DFT results

## Co5Be4As in #166
r2SCAN results
mass density: 7.35 g/cc
cohesive energy per atom: 4.36 eV atom⁻¹
density of states at the Fermi level: 0.28 per eV per atom

## Tl2PbSnS4 in #9
r²SCAN+rVV10 results
compression modulus: 28 GPa

## NiBi2Se in #166
a learned potential, Reuss's bound at 300 K, on a structure that the potential relaxed and DFT didn't results
MLFF Reuss bound on the bulk modulus at T = 300 K: 54 GPa

## AlBN2 in #8, -1% biaxial strain parallel to (001)
LDA results
strain energy Es: 3.013 meV/atom
mean biaxial stress (tension positive): -5.620 GPa

## PbMgSe2 in #166, (11-20)-oriented surface, film thickness 8.1 Å
WC results
E_vac − E_CBM: 3.45 eV

## RuOF3 in #36
r²SCAN+rVV10 results
E_form: -1.67 eV atom⁻¹

## Li2Fe5S8 in #1
r2SCAN results
mass density: 2.98 g/cc
E_hull (compound itself excluded from the hull): 15 meV/atom

## BiNiO(AsO4) in #2
PBE results
mass density: 6.45 g/cc
E_hull (compound itself excluded from the hull): 59 meV/atom
cohesive energy per atom: 4.35 eV atom⁻¹

## Y5Mo2O12 in C2/m
r²SCAN+U results
mass density: 5.49 g/cc
E_hull (compound itself excluded from the hull): 0 meV/atom

## CsCl-type LaHg in #221, -1.5% biaxial strain parallel to (001)
CHGNet 0.3.0 (machine-learned potential) results
remark: without LO-TO splitting
ω_max(Γ): 67 1/cm

## SnPtS4 in P2/m
PET-MAD-S 1.6+D3(BJ) (machine-learned potential) results
compression modulus: 46 GPa

## NaScCl4 in P2/c
HSE06+D3 results
E_form: -2.31 eV atom⁻¹

## In2AlAs3 in #44, (100)-oriented surface, film thickness 6.3 Å
LDA results
calculated Eg^dir: 0.847 eV

## vanadium pentoxide in #63
r2SCAN results
electronic dielectric constant: 6.92
lowest zone-centre optical mode frequency: -387 1/cm
highest phonon frequency at Γ with the non-analytical term correction: 1036 1/cm
experiment: V2O5 (Pmmn): electronic permittivity = 4

## B2AlSb3 in #119
HSE06@PBE results
calculated Eg^dir: 0.890 eV

## Li3UO4 in #139
r2SCAN results
calculated band-gap energy: 1.47 eV